Calculated properties

Q: What does r2SCAN give for DyHoMgS$_4$ [Imma, orthorhombic]?
A: The hole mass along the b-axis is 1.2 m0, the hole eff. mass (c direction) is 1.2 m0 and the hole effective mass along the a axis is 1.3 m0.

Q: What does r2SCAN+U give for MnO$_6$PaSc [P312, trigonal]?
A: The valence-band hole effective mass within the ab plane is 4.3 m0 and the hole eff. mass (c direction) is 1.2 m0.

Task: estimate the r2SCAN+rVV10 result for ordered AuBr$_{0.75}$Cl$_{0.25}$ [Cmm2, orthorhombic].
Answer: hole mass along the b-axis 0.45 m0, hole effective mass along the a axis 0.63 m0 and hole eff. mass (c direction) 14 m0

Q: What does r2SCAN give for Eu2Mg(BO3)2 [C2/m]?
A: The hole effective mass along the a axis is 5.9 m0 and the hole mass along the b-axis is 11 m0.

Q: What does r2SCAN+rVV10 give for Cs$_3$LaSe$_6$Tm$_2$ [C2/m, monoclinic]?
A: The hole effective mass along the a axis is 0.64 m0, the hole mass along the b-axis is 0.65 m0 and the effective hole mass along the ab-plane normal is 4.2 m0.

Task: estimate the r2SCAN result for DyLiO$_{12}$P$_4$ [C2/c, monoclinic].
Answer: hole eff. mass (c direction) 14 m0, hole effective mass perpendicular to the bc plane 22 m0 and hole mass along the b-axis 29 m0

Task: estimate the r2SCAN+U result for BiNiO$_3$ [P2$_1$/m, monoclinic].
Answer: m$_h$ at 15° to the (100) plane normal 2.9 m0, effective hole mass along a direction tilted 15° from the c axis 3.9 m0 and hole mass along the b-axis 5.1 m0

Task: estimate the r2SCAN+rVV10 result for Cl$_{12}$FeY$_7$ [R$\bar{3}$, rhombohedral].
Answer: valence-band hole effective mass within the ab plane 1.6 m0 and hole eff. mass (c direction) 4.7 m0

Task: estimate the r2SCAN result for Ce$_4$O$_{10}$Zr [R$\bar{3}$m, rhombohedral].
Answer: valence-band hole effective mass within the ab plane 2.0 m0

Q: What does r2SCAN give for Na2Y3(TeO3)4Cl3 [C2/c]?
A: The hole mass along the b-axis is 1.8 m0, the valence-band hole effective mass at an angle of 12° to a is 3.7 m0 and the hole eff. mass (12° from ab-plane normal) is 17 m0.

Q: What does r2SCAN+rVV10 give for H$_6$SeSi$_2$ [P4$_3$2$_1$2, tetragonal]?
A: The valence-band hole effective mass within the ab plane is 2.3 m0 and the hole eff. mass (c direction) is 2.5 m0.

Task: estimate the r2SCAN result for C$_2$Ca [R$\bar{3}$m, rhombohedral].
Answer: valence-band hole effective mass within the ab plane 1.7 m0 and hole eff. mass (c direction) 0.55 m0

Q: What does r2SCAN give for Lu4Hf3O12 [P-1]?
A: The effective hole mass along a direction tilted 34° from the c axis is 5.3 m0, the effective mass of holes at 24° to the ac-plane normal is 5.6 m0 and the m$_h$ at 27° to the (100) plane normal is 8.8 m0.

Task: estimate the r2SCAN+rVV10 result for C$_{14}$H$_{18}$N$_{12}$O$_8$Zn [P$\bar{1}$, triclinic].
Answer: hole mass along an axis tilted 3° from [1$\bar{1}$$\bar{1}$] 2.6 m0 and hole mass along an axis tilted 16° from [1$\bar{1}$1] 9.6 m0

Task: estimate the r2SCAN result for Bi$_2$CuO$_6$Pt [P2$_1$/c, monoclinic].
Answer: effective hole mass along a direction tilted 15° from the c axis 2.4 m0, m$_h$ at 15° to the (100) plane normal 3.0 m0 and hole mass along the b-axis 3.5 m0

Q: What does r2SCAN+rVV10 give for Mg4MnSe5 [I-4]?
A: The valence-band hole effective mass within the ab plane is 2.1 m0 and the hole eff. mass (c direction) is 3.7 m0.

Q: What does r2SCAN+rVV10 give for CeCs$_3$Pm$_3$S$_8$ [R$\bar{3}$m, rhombohedral]?
A: The valence-band hole effective mass within the ab plane is 1.1 m0 and the hole eff. mass (c direction) is 1.7 m0.

Q: What does r2SCAN+rVV10 give for Tl3UNp2S6 [C2/m]?
A: The hole mass along the b-axis is 1.3 m0, the hole effective mass along the a axis is 1.4 m0 and the effective hole mass along the ab-plane normal is 15 m0.

Q: What does r2SCAN give for AgBiO$_6$Y$_2$ [R3, rhombohedral]?
A: The valence-band hole effective mass within the ab plane is 5.9 m0 and the hole eff. mass (c direction) is 17 m0.

Task: estimate the r2SCAN+rVV10 result for O$_3$Sn$_2$Sr [Pcca, orthorhombic].
Answer: hole mass along the b-axis 2.0 m0, hole effective mass along the a axis 2.5 m0 and hole eff. mass (c direction) 7.2 m0

Task: estimate the r2SCAN result for K$_2$Ca(SO$_4$)$_2$·H$_2$O [P2$_1$/m, monoclinic].
Answer: hole mass along the b-axis 16 m0 and hole effective mass along the a axis 25 m0

Task: estimate the r2SCAN+rVV10 result for Bi$_3$S$_6$Y [P2$_1$/m, monoclinic].
Answer: effective hole mass along a direction tilted 6° from the c axis 0.70 m0, hole mass along the b-axis 1.1 m0 and m$_h$ at 6° to the (100) plane normal 2.7 m0

Task: estimate the r2SCAN result for AcBiHLi [P3m1, trigonal].
Answer: valence-band hole effective mass within the ab plane 0.99 m0 and hole eff. mass (c direction) 3.1 m0

Q: What does r2SCAN+rVV10 give for C$_{13}$H$_{10}$F$_2$N$_2$O$_3$ [P$\bar{1}$, triclinic]?
A: The hole mass along an axis tilted 16° from [1$\bar{1}$$\bar{1}$] is 9.8 m0 and the hole mass along an axis tilted 17° from [11$\bar{1}$] is 23 m0.